DFT results

formula, space group, theory, result
tetragonal CoGeHY, #129, r2SCAN, volume of the conventional unit cell 111.9 Å³; number of formula units Z 2; volume per atom 13.99 Å³
trigonal Al10NbTi, #149, PBEsol, volume of the conventional unit cell 192.5 Å³; number of formula units Z 1; volume per atom 16.04 Å³
orthorhombic Al3InP4, #25, SevenNet-l3i5 (machine-learned potential), volume of the conventional unit cell 176.9 Å³; number of formula units Z 1
tetragonal BaTiO3, P4mm, LAK, volume of the conventional unit cell 67.41 Å³; number of atoms in the cell 5